Simulation summary

Within DFT-PBEsol, CdHgZn₃Se₅ (R3m, no. 160) is found to have a unit cell volume (hexagonal axes) of 741.1 Å³ and a number of formula units Z of 3. Mo₂WMn₆Si₃ (C2/m, no. 12) was studied in DFT-PBEsol, where its unit cell volume (24 atoms) equals 282.6 Å³ and its volume per atom equals 11.77 Å³. Within optB86b-vdW, SrAuSi₃ (I4mm, no. 107) is found to have a conventional cell volume (10 atoms) of 194.5 Å³. Within DFT-PBE, BiTaO₃S (P2₁/m, no. 11) is found to have a cell volume V (Z = 2) of 212.0 Å³ and a volume per atom of 17.67 Å³. Within optB86b-vdW, TiAgZnIn (P4mm, no. 99) is found to have a unit cell volume of 69.19 Å³ and a number of atoms in the cell of 4. WO₃ (tungsten trioxide) (R-3c, no. 167) was studied in DFT-r2SCAN, where its cell volume (hexagonal axes) equals 313.4 Å³ and its number of formula units Z equals 6. TiAgAl (Immm, no. 71) was studied in DFT-PBEsol, where its conventional cell volume (Z = 4) equals 193.2 Å³. NiFe₃Co₃ (Fmm2, no. 42) was studied in MEAM (force field), where its volume of the unit cell equals 318.2 Å³, its number of formula units Z equals 4 and its volume per atom equals 11.36 Å³. B₄SbAs₃ (P-43m, no. 215) was studied in PBE+D3, where its unit cell volume equals 119.0 Å³ and its number of formula units Z equals 1. MgNi₆Ge₆ (P6/mmm, no. 191) was studied in PET-OMat-S (machine-learned potential), where its volume of the unit cell (Z = 1) equals 176.8 Å³ and its volume per atom equals 13.60 Å³. LiHf3N4 (Pm-3m) was studied in DFT-r2SCAN, where its unit cell volume (Z = 1) equals 88.32 Å³. Within DFT-r2SCAN, HfRe₆B₃ (P6₃mc, no. 186) is found to have a volume of the unit cell of 248.0 Å³ and a number of atoms in the cell of 20. Within DFT-PBEsol, Ca₂HfBiO₆ (P2₁/c, no. 14) is found to have a cell volume V (Z = 2) of 269.0 Å³ and a volume per atom of 13.45 Å³. Within DFT-r2SCAN, Pd₇In₂Ga₂ (P-1, no. 2) is found to have a unit cell volume (11 atoms) of 177.2 Å³ and a volume per atom of 16.11 Å³. Within r2SCAN+U, MnTiF₆ (manganese hexafluorotitanate) (Fm-3m, no. 225) is found to have a cell volume V of 502.7 Å³ and a number of atoms in the cell of 32. K₃BP₂ (C2/c, no. 15) was studied in MACE-MPA-0+D3(BJ) (machine-learned potential), where its volume of the conventional unit cell (24 atoms) equals 655.0 Å³.